Computed values

Crystal & Symmetry & Functional & Result \\
\hline
SnCuPdLu & F-43m & r²SCAN & conventional cell volume 286.3 Å³; number of atoms in the cell 16; volume per atom 17.89 Å³ \\
NiSn4 & Fmmm & r²SCAN & volume of the unit cell 473.3 Å³; number of atoms in the cell 20 \\